Computed values

At the r2SCAN+U level, MgMn2(PO4)2 [P1, triclinic] shows an electron effective mass at 17° from the normal to the bc plane of 0.50 m_0, an electron effective mass at 16° from the b axis of 0.51 m_0 and a me* at 13° from the ab-plane normal of 0.57 m_0. According to r2SCAN+U, calcium nickel oxide (Ca2NiO4) [I4/mmm, tetragonal] has a mean imaginary part of the interband dielectric function from 800 to 2500 nm of 5.3. In the lab, unstrained Li2O (Fm-3m) shows a refractive index of 1.644 (at 589.3 nm, 293 K). According to HSE06+BSE, alpha-Li2O (+2.4% uniaxial strain along [110]) has an EB of the lowest-lying direct exciton of 0.955 eV, an optical gap (lowest bright exciton) of 6.015 eV and a refractive index at 589 nm including excitonic effects of 1.837. At the r²SCAN level, Mg2LuSbO6 [C2/m, monoclinic] shows a formation energy from the elements of -2.68 eV per atom. According to r2SCAN+rVV10 with HSE06 band edges, I41/amd SrCu2O2(100) on Pnma YFeO3(110) has a valence band offset Ev(film) − Ev(substrate) of 1.74 eV and a conduction band offset Ec(film) − Ec(substrate) of 1.21 eV. At the r2SCAN+rVV10 level, lanthanum yttrium selenide (LaYSe2) [R-3m, rhombohedral] shows a Vzz(La) of -2.16 ×10²¹ V/m², an EFG asymmetry parameter η at the La site of 0.00, an abs(CQ) for La of 10.7 MHz, a highest La NQR frequency of 2.30 MHz, a Vzz(Y) of 0.11 ×10²¹ V/m² and an EFG asymmetry parameter η at the Y site of 0.00. At the r²SCAN level, CsFeScS3 [Cmcm] shows a band center ε_3p − E_VBM of occupied S states of -3.63 eV. According to r²SCAN, Cu3VTe2S2 [Cmm2, orthorhombic] (at 300 K) has a phonon frequency at which cumulative κ_lat reaches 50% of the total of 40 cm-1 and a phonon frequency at which cumulative κ_lat reaches 90% of the total of 65 cm-1. According to r²SCAN, Cu2InBSe4 [I-4] (at 300 K) has a median mean free path Λ of thermal energy carriers of 71 nm, a median phonon group velocity (heat-carrying modes) of 2.2 km s⁻¹ and a median phonon lifetime (heat-carrying modes) of 33 ps. At the r²SCAN level, the (010) surface plane of calcium aluminum silicide (Ca3Al2Si2) [Immm, orthorhombic] (8.9 Å film) (remark: doubtful) shows a density of states within about 0.2 eV of the Fermi energy of 0.495 states/eV per atom. At the MS-B86bl level, B substituting for Ge in Mg2GeO4 [Fd-3m] (1 in 8) (remark: doubtful: it includes the strain energy of another functional's geometry) shows an energy of substitution of 2.59 eV. According to r2SCAN+SOC, Li2Pb2Se3 [C2/m] has an average volume per atom of 25.9 A^3/atom. According to r²SCAN, NaPVO4 [I-4] (on the lattice of NaBVO4) (remark: doubtful: the run may have ended in a false, metastable or unconverged electronic or spin state) has a lowest zone-centre optic mode frequency (negative when imaginary) of -920.9 cm-1. At the r²SCAN level, titanium germanide (TiGe) [P4/mmm, tetragonal] shows an average volume per atom of 17.3 A^3/atom. At the r²SCAN level, Mg3TiZn8 [P3m1] shows an average QTAIM atomic volume of Mg of 6.5 Å3, an average QTAIM atomic volume of Ti of 13.9 Å3 and an average QTAIM atomic volume of Zn of 19.4 Å3. According to r2SCAN+U, Ca2FeAsO6 [P4mm, tetragonal] has a mean local plus induced spin moment per Fe atom of 5 μ_B. According to r2SCAN+rVV10, barium strontium magnesium arsenide (BaSrMgAs2) [Cmc21, orthorhombic] has an elastic constant C44 of 20.6 GPa, an elastic constant C55 of 32.5 GPa and an elastic constant C66 of 26.3 GPa. At the r2SCAN+rVV10 level, silver iridium bromide (AgIrBr4) [C2/m, monoclinic] shows an intralayer electron effective mass of 0.97 m_0, a density-of-states mass of conduction electrons of 4.9 m_0, an effective conduction band density of states (300 K) of 2.7e+20 cm^-3, a CB1–CB2 separation of 0.44 eV, an effective mass of holes of 0.96 m_0 and an intralayer hole effective mass of 0.71 m_0. According to r²SCAN, vanadium manganese silicide (V6MnSi) [Pm-3, cubic] has a V 3d electron count per atom (filled states) of 4.0, an occupied V 3d band center relative to the Fermi level of -1.75 eV, a Mn 3d electron count per atom (filled states) of 5.8, an occupied Mn 3d band center relative to the Fermi level of -2.38 eV, a Si 3p electron count per atom (filled states) of 3.2 and an occupied Si 3p band center relative to the Fermi level of -3.84 eV. At the GGA-PBEsol level, barium calcium oxide (Ba2CaO3) [C2/c, monoclinic] (+3.6% shear strain between [001] and [010]) shows a static εr of 23.9. According to HSE, GeSb2O5 [Cmc21, orthorhombic] has a formation energy from the elements of -1.38 eV per atom. According to r2SCAN+rVV10 with HSE06 band edges, the ScAlN2(110) [wurtzite (10-10)]/SiC2N4(110) interface has a valence band offset Ev(film) − Ev(substrate) of 0.941 eV and a conduction band offset Ec(film) − Ec(substrate) of -0.412 eV. At the r2SCAN+rVV10 level, the (101) surface of CsSH [I4/m] (ending in H over CsS2H) shows a surface energy σ of 0.26 J/m2. At the GGA-PBEsol level, Ag substituting for Pd in La2Pd2In [P4/mbm] (1 in 12) shows a density of states within about 0.4 eV of the Fermi energy of 0.670 states/eV per atom.